{"formula": "AgBi₄F₁₃", "sg": "I4̄", "case": "holes", "xc": "HSE06 + spin-orbit coupling", "remark": "The holes are so heavy that they may hop rather than move in bands, which the calculation assumes", "S at carrier concentration 1e+18 cm⁻³ and T = 900 K [μV/K]": 822, "S at carrier concentration 1e+19 cm⁻³ and T = 900 K [μV/K]": 623, "S at carrier concentration 1e+20 cm⁻³ and T = 900 K [μV/K]": 424, "S at carrier concentration 1e+21 cm⁻³ and T = 900 K [μV/K]": 222}